DFT results

According to r2SCAN+rVV10, Ba2SrLaZr2Ti2N8 [P4mm, No. 99] has a cell volume per atom of 16.0 Å³/atom.